Calculated properties

Formula & Symmetry & System & Method & Remark & Result \\
\hline
tetragonal BaPt$_{2}$Cd$_{4}$ & No. 136 & - & r2SCAN+D3(BJ) & - & electronic DOS in a window of about ±0.4 eV centered on the Fermi energy 0.346 states/eV per atom \\
Nb2V2C3 & R3m & B substituting for C (site 1 of 3), 1 in 12 & r2SCAN+SOC & - & electronic DOS in a window of about ±0.4 eV centered on the Fermi energy 0.563 states/eV per atom \\
monoclinic Zr$_{2}$TaWC$_{4}$ & No. 10 & - & HSE06 & - & electronic DOS in a window of about ±0.4 eV centered on the Fermi energy 0.246 states/eV per atom \\
hexagonal AuAg$_{5}$ & No. 189 & - & r2SCAN+SOC & - & electronic DOS in a window of about ±0.4 eV centered on the Fermi energy 0.269 states/eV per atom \\
orthorhombic Pt$_{3}$Au$_{6}$Zn$_{2}$Hg & No. 35 & - & BEEF-vdW & - & electronic DOS in a window of about ±0.4 eV centered on the Fermi energy 0.320 states/eV per atom; E$_{mix}$ (ref. PtAu$_{2}$Zn and PtAu$_{2}$Hg, both P4mm) 19.38 meV per atom \\
rhombohedral Mg$_{4}$ZrNb$_{3}$N$_{8}$ & No. 166 & - & optB86b-vdW & - & electronic DOS in a window of about ±0.4 eV centered on the Fermi energy 0.283 states/eV per atom \\
Ba2PtCuBiSb & P3m1 & 2 + 2 superlattice & PBEsol & doubtful: the k-mesh, or the interpolation on it, may be too coarse & electronic DOS in a window of about ±0.4 eV centered on the Fermi energy 0.500 states/eV per atom \\
ZrRh3Ge2 & P63/mmc & - & PBEsol & - & electronic DOS in a window of about ±0.4 eV centered on the Fermi energy 0.354 states/eV per atom; G$_{VRH}$ 77.89 GPa; Young's modulus E in the Hill approximation 207.6 GPa; second-order elastic constant C$_{11}$ 336.1 GPa; second-order elastic constant C$_{12}$ 184.0 GPa; second-order elastic constant C$_{13}$ 135.6 GPa \\
CuClI & P-1 & P-1 order with 54% unlike pairs & PBEsol & - & electronic DOS in a window of about ±0.4 eV centered on the Fermi energy 0.533 states/eV per atom \\
cubic LaAg$_{4}$Zn & No. 216 & - & r2SCAN & - & electronic DOS in a window of about ±0.4 eV centered on the Fermi energy 0.444 states/eV per atom \\
rhombohedral Ta$_{4}$Co$_{7}$Ag & No. 166 & -1% uniaxial strain along [1-100] & PBEsol & - & electronic DOS in a window of about ±0.4 eV centered on the Fermi energy 1.355 states/eV per atom; spin polarisation near the Fermi level -3.04 %; maximum site-projected spin moment 0.144 Bohr magnetons; E$_{strain}$ 1.241 meV per atom; uniaxial normal stress (compression negative) -3.266 GPa \\
tetragonal HfMnPd$_{14}$ & No. 123 & neutral Mn-on-Pd antisite (MnPd) (site 2 of 5), 32-atom cell & r2SCAN & - & electronic DOS in a window of about ±0.4 eV centered on the Fermi energy 0.867 states/eV per atom; spin polarisation near the Fermi level -8.91 %; net spin magnetization integrated over the cell 15.07 Bohr magnetons; maximum site-projected spin moment 4.168 Bohr magnetons \\
trigonal Zr$_{6}$Ge$_{2}$N & No. 162 & - & HSE06 & - & electronic DOS in a window of about ±0.4 eV centered on the Fermi energy 0.601 states/eV per atom \\
cubic Rh$_{7}$Sn & No. 225 & - & r2SCAN+SOC & - & electronic DOS in a window of about ±0.4 eV centered on the Fermi energy 1.047 states/eV per atom \\
hexagonal TaWMoP$_{3}$ & No. 187 & Nb-for-Ta substitution (NbTa) (site 1 of 2), 1 in 6 & r2SCAN+SOC & - & electronic DOS in a window of about ±0.4 eV centered on the Fermi energy 0.415 states/eV per atom \\
tetragonal Pt$_{2}$Pd & No. 139 & Ni-for-Pt substitution (NiPt), 1 in 18 & optB88-vdW & - & electronic DOS in a window of about ±0.4 eV centered on the Fermi energy 1.557 states/eV per atom; spin polarisation near the Fermi level -5.11 %; maximum site-projected spin moment 0.730 Bohr magnetons \\